At the r²SCAN level, Ta3Mn2Rh (P4/mmm) shows a wavelength of the reflectance dip of 730 nm and a reflectance at the dip of 53 %. At the r²SCAN level, BaSr2Au4 (I-42d) shows a wavelength of the reflectance dip of 600 nm and a reflectance at the dip of 24 %. At the r²SCAN level, LiAu3 (Pm-3m, No. 221) shows a wavelength of the reflectance dip of 480 nm and a reflectance at the dip of 44 %. According to r²SCAN, CaCuSi2 (Cmcm, No. 63) has a wavelength of the reflectance dip of 490 nm and a reflectance at the dip of 44 %. At the r²SCAN level, La2Ni4SnAs3 (P-4m2, No. 115) shows a wavelength of the reflectance dip of 410 nm and a reflectance at the dip of 37 %. According to r²SCAN, La2Co4GaAl (P-3m1, No. 164) has a wavelength of the reflectance dip of 440 nm and a reflectance at the dip of 44 %. According to r²SCAN, YPdZnIn (F-43m) has a wavelength of the reflectance dip of 440 nm and a reflectance at the dip of 37 %. At the r2SCAN+rVV10 level, Ca4InSnP2 (Amm2, No. 38) shows a wavelength of the reflectance dip of 610 nm and a reflectance at the dip of 39 %. At the r²SCAN level, Sc2CoNi (Fm-3m) shows a wavelength of the reflectance dip of 420 nm and a reflectance at the dip of 39 %. According to r²SCAN, BaMg4AgZn2 (R-3m) has a wavelength of the reflectance dip of 690 nm and a reflectance at the dip of 65 %. At the r²SCAN level, Ti10AuSb5 (I422, No. 97) shows a wavelength of the reflectance dip of 460 nm and a reflectance at the dip of 39 %. According to r2SCAN+rVV10, SrCa2GaN (P4/mmm, No. 123) has a wavelength of the reflectance dip of 650 nm and a reflectance at the dip of 25 %. According to r²SCAN, CaAu2Si2 (P4/nmm, No. 129) has a wavelength of the reflectance dip of 520 nm and a reflectance at the dip of 42 %.